With revPBE, we obtain for LaYSc2O6 [P4/mmm] a CBM effective mass of 0.62 m₀.

Calculations on TlGaO2 [Ima2] with r2SCAN meta-GGA yield a CBM effective mass of 0.53 m₀.

Calculations on beta-cristobalite silica [I-42d, #122] with DFT (PBEsol) yield a CBM effective mass of 0.55 m₀. Measurements on SiO2 (amorphous) find an electron mass of 0.5 m_e (film, tunnelling effective mass, thermally grown thin oxide, Fowler-Nordheim tunnelling).

Calculations on rock salt sodium chloride (under 8 GPa) with DFT (PBEsol) yield a CBM effective mass of 0.37 m₀.

Calculations on CdPbSe2 [P-4m2] with r2SCAN meta-GGA yield a CBM effective mass of 0.31 m₀.

With DFT (PBEsol), we obtain for cubic zirconium oxysulfide a CBM effective mass of 0.87 m₀.

With optB88-vdW, we obtain for trigonal Al3P2As [P3m1, #156] a CBM effective mass of 0.33 m₀.

With r2SCAN meta-GGA, we obtain for calcite calcium carbonate (uniaxial strain ∥ [0001]: +3%) (remark: doubtful) a CBM effective mass of 1.77 m₀.

With PBEsol+D3, we obtain for Rb4ClF3 [Pm-3m] a CBM effective mass of 0.46 m₀.

Calculations on rock salt calcium selenide (ε_biax = -2% in the (001) plane) with AM05 (remark: doubtful) yield a CBM effective mass of 0.36 m₀.

With GFN1-xTB (tight binding), we obtain for B2NP [P-4m2] (-1% biaxial strain in the (001) plane) a CBM effective mass of 0.96 m₀.

With WC, we obtain for wurtzite AlN [P63mc] a CBM effective mass of 0.30 m₀.

With PBE+D3(BJ), we obtain for tetragonal YOI (yttrium oxyiodide) [P4/nmm, #129] a CBM effective mass of 1.59 m₀.

Calculations on TiSiO4 [I-4] (on the lattice of GeSiO4) with DFT (PBE) yield a CBM effective mass of 3.52 m₀.

Calculations on In6Te2Se7 [Cm] with r2SCAN+rVV10 yield a CBM effective mass of 0.13 m₀.

With r2SCAN meta-GGA, we obtain for tetragonal Al2GaN3 [I4/mmm, #139] a CBM effective mass of 0.49 m₀.

With DFT (PBEsol), we obtain for antifluorite sodium selenide (under 2 GPa) a CBM effective mass of 0.23 m₀.

With r2SCAN meta-GGA, we obtain for trigonal BeZnS2 [P3m1, #156] (uniaxial strain ∥ [0001]: +2%) a CBM effective mass of 0.49 m₀.

With r2SCAN+rVV10, we obtain for hexagonal CaGa2P2 [P6_3/mmc, #194] a CBM effective mass of 0.35 m₀.

Calculations on HfSiSe4 [I41/amd] with DFT (PBEsol) yield a CBM effective mass of 0.19 m₀.

With DFT (PBEsol), we obtain for Al2Ga2P2AsSb [P-4] (2 + 2 superlattice) a CBM effective mass of 0.15 m₀.

With GLLB-SC, we obtain for Ba3SrF8 [Pm-3m] a CBM effective mass of 0.71 m₀.

Calculations on zinc blende ZnTe (ε_biax = -1.2% in the (001) plane) with optB86b-vdW yield a CBM effective mass of 0.08 m₀. Experiment gives unstrained ZnTe (cubic (Td), F-43m) an electron mass of 0.12 m_e (single crystal).

Calculations on ScYAl2N4 [R3m] with RPBE yield a CBM effective mass of 0.34 m₀.